At the DFT-HSE06 level, intermetallic Zr₃CoBi (P2₁/m, no. 11) shows a calculated electronic band gap of 0.00 eV.
According to DFT-HSE06, the aluminum gallium nitride AlGa₅N₆ (R3, no. 146) has a calculated electronic band gap of 3.59 eV.
According to DFT-r2SCAN, BeSi₂C₂ (P3m1, no. 156) has a V/N of 10.4 Å³ per atom.
At the r2SCAN+rVV10 level, an Ir(110)/rhombohedral LaAlO₃(101̄4) junction (remark: this method failed a lab check: work of separation) shows an ideal work of separation of 1.97 J/m2.
At the rVV10 level, the titanium molybdenum tin sulfide TiMo₂SnS₈ (P2/m, no. 10) shows a K0 of 40 GPa.
At the r2SCAN+rVV10 level, matlockite-type CaIF shows a mh (∥ ab) of 0.59 mₑ.
At the DFT-r2SCAN level, ScCu5In7 (Imm2) shows an electric field gradient Vzz at Sc of 0.50 ×10²¹ V/m², a Sc-site field-gradient asymmetry parameter of 0.74, a Sc NQCC (absolute value) of 2.68 MHz and a position of the highest-frequency peak in the scandium NQR spectrum of 0.540 MHz.
According to DFT-r2SCAN, Mg2Pd3Zn (Cmmm) has an average imaginary part of the interband relative permittivity (800–2500 nm) of 21.
At the DFT-r2SCAN level, Ca5Pt3 (I4/mcm) shows a bare Drude plasma energy of 2.48 eV, a minimum Drude plasma frequency over polarization directions of 2.39 eV, a lowest plasmon energy ħω_pl of 9.97 eV, a negative of the ratio of the real to the imaginary part of the permittivity at 633 nm of 0.31, an αs (opaque sample) of 46 % and a visible light transmission (VLT) through a 10 nm film of 39 %.
According to DFT-r2SCAN, SrMoO₂N (P4/mmm, no. 123) has a V/N of 12.5 Å³ per atom.
According to DFT-r2SCAN, K₃Li₂AlGe₂S₈ (P1, no. 1) (temperature: 300) has a κph ∥ c (300 K, BTE, r2SCAN) of 0.75 W/mK.
According to DFT-HSE06, V₃BO₆ (Pnma, no. 62) has a calculated electronic band gap of 2.14 eV.
According to r2SCAN+SOC, mobile electrons in NO₃Br (P2₁2₁2₁, no. 19) has a peak τ-scaled power factor σS²/τ at 300 K under the constraint abs(S) ≥ 100 μV K⁻¹ of 36 ×10¹⁰ W/(m K² s).
At the HSE06+SOC level, holes in Sr2SnSeS3 (Ama2) shows a Seebeck coefficient α for a doping density of 1e+18/cm³ at 300 K of 582 uV/K, a Seebeck coefficient α for a doping density of 1e+19/cm³ at 300 K of 385 uV/K, a Seebeck coefficient α for a doping density of 1e+20/cm³ at 300 K of 197 uV/K and a Seebeck coefficient α for a doping density of 1e+21/cm³ at 300 K of 65 uV/K.
At the DFT-r2SCAN level, intermetallic Hf₂CuAl₃ (P6₃/mmc, no. 194) shows a formation energy per atom of -0.50 eV/atom.
According to DFT (LDA), WOCl₄ (I4, no. 79) (under biaxial strain of +0.5% in the (001) plane) has a calculated lowest direct bandgap of 1.920 eV.
According to PET-MAD-S 1.6 (machine-learned potential), PtPbF6 (R-3) has a wavenumber of the lowest-lying optical phonon at the Brillouin zone centre (negative if imaginary) of 80.08 1/cm.
At the DFT-r2SCAN level, intermetallic Ca₂LaMg (I4/mmm, no. 139) shows a V/N of 37.0 Å³ per atom.
At the DFT-r2SCAN level, the radium strontium fluoride RaSr₃F₈ (Pm3̄m, no. 221) shows an electron DOS mass mde of 0.52 mₑ, a conduction-band effective DOS at 300 K of 9.5e+18 per cm³, an E_CB2 − E_CB1 of 0.79 eV, a hole mass of 2.8 mₑ, a valence-band density-of-states effective mass of 5.7 mₑ and an effective DOS Nv (T = 300 K) of 3.4e+20 per cm³.
According to r2SCAN+rVV10, LiIn(IO₃)₄ (P1̄, no. 2) (remark: without LO-TO splitting) has an ω_max(Γ) of 832 1/cm.
According to r2SCAN+rVV10 shifted to the HSE06 gap, FrAl(NH₂)₄ (P4/n, no. 85) has a refractive index for 589 nm light polarised normal to the c axis of 1.72 and a refractive index along the c axis at 589 nm of 1.69.
According to r2SCAN+rVV10, the potassium tungsten oxide K₂WO₄ (C2/m, no. 12) has a calculated electronic band gap of 5.20 eV.
At the a test of r2SCAN+U's magnetic order (no splitting calculated) level, the manganese chromium fluoride MnCrF₅ (C2/c, no. 15) (remark: not an altermagnet) shows an average altermagnetic spin splitting (HSE06) of 0.000 eV.
At the DFT-r2SCAN level, the zirconium tin phosphide Zr₅Sn₃P (P6₃/mcm, no. 193) shows an imaginary part of the interband dielectric function at 3 eV of 13 and an imaginary part of the interband dielectric function at 5 eV of 12.
According to DFT-r2SCAN, the yttrium iron cobalt silicide Y₂Fe₃CoSi₄ (P4̄m2, no. 115) has a μ_Co of 0.44 μB.
According to HSE06+D3(BJ), C₂₄H₁₈NPS (P1̄, no. 2) (at p = 2 GPa) has a calculated electronic band gap of 3.53 eV.
According to vdW-DF-C09, VSeS (Pm, no. 6) (NM calculation) has a D(E) averaged from about 0.4 eV below to about 0.4 eV above EF of 0.698 states/eV per atom.
At the DFT-r2SCAN level, intermetallic CaAg₂ (Fd3̄m, no. 227) shows an electric field gradient Vzz at Ca of 0.00 ×10²¹ V/m², an electric field gradient Vzz at Ag of -6.88 ×10²¹ V/m² and an Ag-site field-gradient asymmetry parameter of 0.00.
According to DFT-r2SCAN, intermetallic TaNbCrMn (F4̄3m, no. 216) has a shortest Nb–Cr distance of 2.66 Å, a shortest Ta–Cr distance of 2.66 Å and a shortest Ta–Mn distance of 2.66 Å.
At the r2SCAN+rVV10 and r2SCAN level, intermetallic SrCaAuBi (F4̄3m, no. 216) shows a hole–LO-phonon Fröhlich coupling αh of 0.126, a hole polaron binding energy of 2.2 meV, a polaron effective mass mp* (holes) of 0.13 mₑ and an average longitudinal optical (LO) phonon energy of 17 meV.
According to DFT-r2SCAN, Ca2IrSn8 (P4/mmm) has a bare Drude plasma energy of 3.52 eV, a minimum Drude plasma frequency over polarization directions of 2.81 eV, a lowest plasmon energy ħω_pl of 13.61 eV, a negative of the ratio of the real to the imaginary part of the permittivity at 633 nm of 0.60, an αs (opaque sample) of 28 % and a visible light transmission (VLT) through a 10 nm film of 17 %.
At the r2SCAN+U level, the francium lithium chromium fluoride Fr₂LiCr₃F₁₂ (R3̄m, no. 166) shows a Curie temperature TC of 0.77 K, a T_ord (mean field) of 1.0 K, a θCW of 1.0 K, a bandwidth of the spin-wave dispersion of 0.32 meV, a spin-wave stiffness coefficient of 1.4 meV Å² and a magnetic exchange stiffness (Aex) of 0.02 pJ/m.